First-principles data

MS-B86bl run on orthorhombic CrRh in Pmma finished: unit cell volume = 50.01 Å³, number of atoms in the cell = 4
TM run on MgIn2ZrN4 in I-42m finished: unit cell volume = 237.7 Å³, number of atoms in the cell = 16
PET-OMat-S (machine-learned potential) run on hexagonal BiBrCa₂ in P6̄m2 finished: unit cell volume (Z = 1) = 137.8 Å³
r²SCAN run on Ge finished: unit cell volume (8 atoms) = 182.8 Å³
PBE+D3(BJ) run on trigonal LiNbO₂ in P3m1 finished: unit cell volume (Z = 4) = 155.7 Å³
r²SCAN run on orthorhombic Au₃Ba₈Ni in C222 finished: unit cell volume = 1161 Å³, number of formula units Z = 2
GFN1-xTB (tight binding) run on trigonal AlBGa₄P₆ in P3m1 finished: unit cell volume (Z = 1) = 247.1 Å³, volume per atom = 20.59 Å³
PBE+D3(BJ) run on monoclinic Al₃B₅Sb₈ in Pm finished: unit cell volume (Z = 1) = 333.3 Å³
GGA-PBEsol run on HfZr3Ir4Sn4 in Pm finished: unit cell volume (12 atoms) = 229.1 Å³
DFT-LDA run on tetragonal HgPSbZn₂ in P4mm (remark: doubtful: it relaxed to a cell whose proportions differ from the given one's by over 8%) finished: unit cell volume = 106.0 Å³, number of atoms in the cell = 5, volume per atom = 21.19 Å³
mBEEF run on hexagonal CdGaHf₄N₂ in P6̄m2 finished: unit cell volume = 125.7 Å³, number of atoms in the cell = 8
PET-MAD-S 1.6 (machine-learned potential) run on Y2Mg3Zn5 in Amm2 finished: unit cell volume = 407.6 Å³, number of formula units Z = 2
r²SCAN run on monoclinic Al₈Fe₃ in C2/c finished: unit cell volume (Z = 4) = 596.2 Å³
Tersoff (force field) run on SiGe in Cm finished: unit cell volume = 510.6 Å³, number of formula units Z = 12, volume per atom = 21.28 Å³
r²SCAN+rVV10 run on trigonal HfNb₅Se₁₂Ti₂ in P321 finished: unit cell volume (20 atoms) = 412.0 Å³
r²SCAN run on orthorhombic F₄K₃Na in Fmm2 finished: unit cell volume = 558.1 Å³, number of formula units Z = 4, volume per atom = 17.44 Å³